Simulation summary

According to r²SCAN, orthorhombic zinc tantalate (ZnTa₂O₆) (space group Imm2, #44) (at 300 K) has a frequency at 50% cumulative lattice thermal conductivity of 67 cm^-1 and a frequency at 90% cumulative lattice thermal conductivity of 224 cm^-1. At the r²SCAN level, cubic dibarium silicide (Ba₂Si) (space group Fm3̄m, #225) (at 300 K) shows a frequency at 50% cumulative lattice thermal conductivity of 42 cm^-1 and a frequency at 90% cumulative lattice thermal conductivity of 68 cm^-1. At the r²SCAN+U level, orthorhombic CrSnO(BO₃) (space group Pnma, #62) (at 300 K) shows a frequency at 50% cumulative lattice thermal conductivity of 53 cm^-1 and a frequency at 90% cumulative lattice thermal conductivity of 145 cm^-1. At the r²SCAN level, trigonal Mg₄Sb₂O₉ (space group P3̄c1, #165) (at 600 K) shows a frequency at 50% cumulative lattice thermal conductivity of 79 cm^-1 and a frequency at 90% cumulative lattice thermal conductivity of 152 cm^-1. According to r²SCAN, orthorhombic RuOF₃ (space group P2₁2₁2₁, #19) (at 300 K) has a frequency at 50% cumulative lattice thermal conductivity of 56 cm^-1 and a frequency at 90% cumulative lattice thermal conductivity of 184 cm^-1. At the r²SCAN+rVV10 level, monoclinic MgHg₂Te₃ (space group Cc, #9) (at 300 K) shows a frequency at 50% cumulative lattice thermal conductivity of 14 cm^-1 and a frequency at 90% cumulative lattice thermal conductivity of 65 cm^-1. According to r²SCAN, gamma-triphosphorus pentanitride (at 600 K) has a frequency at 50% cumulative lattice thermal conductivity of 201 cm^-1 and a frequency at 90% cumulative lattice thermal conductivity of 475 cm^-1. At the r²SCAN level, monoclinic Na₃SnSi₃O₉F (space group C2/m, #12) (at 300 K) shows a frequency at 50% cumulative lattice thermal conductivity of 55 cm^-1 and a frequency at 90% cumulative lattice thermal conductivity of 212 cm^-1. According to r²SCAN, tetragonal Zn₄TeSe₂S (space group I4̄2m, #121) (at 300 K) has a frequency at 50% cumulative lattice thermal conductivity of 40 cm^-1 and a frequency at 90% cumulative lattice thermal conductivity of 82 cm^-1. At the r²SCAN level, monoclinic Zr₂O(AsO₄)₂ (space group C2/m, #12) (at 300 K) shows a frequency at 50% cumulative lattice thermal conductivity of 65 cm^-1 and a frequency at 90% cumulative lattice thermal conductivity of 260 cm^-1. At the r²SCAN level, 2H-LiNbS2 (space group P63/mmc) (at 600 K) shows a frequency at 50% cumulative lattice thermal conductivity of 132 cm^-1 and a frequency at 90% cumulative lattice thermal conductivity of 175 cm^-1. According to r²SCAN+rVV10, Rb2Pt3S4 (space group Fmmm) (at 300 K) has a frequency at 50% cumulative lattice thermal conductivity of 49 cm^-1 and a frequency at 90% cumulative lattice thermal conductivity of 155 cm^-1.